Computed values

With MS2, we obtain for CsCl-type CsBr in Pm-3m a theoretical smallest direct band-gap energy E_g,dir of 5.21 eV. In the lab, CsBr (Pm-3m) shows a band gap of 7.3 eV (CsCl type, mostly low-temperature values).
Calculations on orthorhombic Ba₂ZrO₄ in Pbam with r2SCAN (remark: has imaginary modes) yield a most negative vibrational frequency of the lattice of -59 1/cm and an ω_max of 612 1/cm.
With PET-OMAD-S (machine-learned potential), we obtain for Sn4SSe3 in R-3m (-3.6% uniaxial strain along [1-100], other dimensions held) (remark: without LO-TO splitting) a highest phonon wavenumber at q = 0 (without LO–TO splitting) of 206 1/cm.
Calculations on rhombohedral Hf₈C₄ON₃ in R3̄m with r2SCAN yield a free-carrier plasma energy without interband screening of 5.41 eV, a minimum principal-axis bare plasma energy ħω_p,min of 4.83 eV, a lowest plasmon energy of 20.38 eV, a quasi-static Q_LSPR (−ε_1/ε_2) at 633 nm of 1.3, a solar absorptance at zero transmittance of 35 % and a daylight transmittance of a 10 nm film of 62 %.
Calculations on monoclinic BaCm₂Si₂S₈ in Cc with r2SCAN yield a formation energy relative to the convex hull of 0.0 meV/atom, a cohesive energy per atom of 4.95 eV/atom, a ρ of 4.90 g/cm^3, a total magnetization of 14 μB per formula unit and a DFT+SOC formation energy of -1.660 eV/atom.
Calculations on Al substituting for Mg in MgO2 in Pa-3 (1 in 16) with r2SCAN+D3(BJ)-ATM yield a total magnetic moment per cell of 1 Bohr magnetons and a largest atomic spin magnetic moment of 0.071 Bohr magnetons.
Calculations on orthorhombic Sc₂ZrNiCu₂In₃ in Amm2 with r2SCAN yield an ε_2 at 0.5 eV excluding the intraband (Drude) term of 32, an ε_2 at 0.75 eV excluding the intraband (Drude) term of 30, an ε_2 at 1 eV excluding the intraband (Drude) term of 24, an ε_2 at 1.25 eV excluding the intraband (Drude) term of 31, an ε_2 at 1.5 eV excluding the intraband (Drude) term of 30 and an ε_2 at 2 eV excluding the intraband (Drude) term of 24.
With r2SCAN+rVV10, we obtain for a ThIr₅ (0001)/ZnTiO₃ (0001) junction a shortest interatomic distance across the interface of 2.44 angstrom and an interface dipole of 0.57 eV.
With r2SCAN, we obtain for MgSn2Bi2 in Cmc21 a net magnetization of 0.00 Bohr magnetons per atom.
With r2SCAN+rVV10, we obtain for KNa2BS3 in Pmmn a nearest-neighbour B–S distance of 1.81 angstrom, a nearest-neighbour Na–S distance of 2.75 angstrom and a nearest-neighbour K–S distance of 3.30 angstrom.
With r2SCAN+rVV10, we obtain for monoclinic SiTeS in P2₁/c a Si-site V_zz of -0.68 ×10²¹ V/m², a Si quadrupolar asymmetry parameter η_Q of 0.83, a Te-site V_zz of -56.8 ×10²¹ V/m², a Te quadrupolar asymmetry parameter η_Q of 0.49, a S-site V_zz of -12.9 ×10²¹ V/m² and a S quadrupolar asymmetry parameter η_Q of 0.70.
With PBEsol, we obtain for cubic Fr₂AgGaF₆ in Fm3̄m (+0.75% biaxial strain in the (111) plane) a lowest optical phonon frequency at Γ (imaginary shown as negative) of 56.74 1/cm.
With r2SCAN+U, we obtain for tetragonal BaCo₄Sb₂O₁₂ in I4/m (at 300 K) a κ-weighted median phonon group velocity for transport along the most conductive direction of 2.4 km/s and a median lifetime of the phonons responsible for heat conduction along the easiest heat-flow direction of 12 ps.
With PET-MAD-S 1.6 (machine-learned potential), we obtain for rhombohedral NiCu₂In₄ in R3̄m (+3% biaxial strain in the (0001) plane) a lowest optical phonon frequency at Γ (imaginary shown as negative) of 61.21 1/cm.
Calculations on α-NaFeO2-type SrHfN₂ with r2SCAN yield a highest infrared-active longitudinal optical mode frequency of 569 1/cm.
Calculations on hexagonal ScAlCO in P6₃mc with DD-r2SCANH yield a theoretical energy gap of 2.39 eV.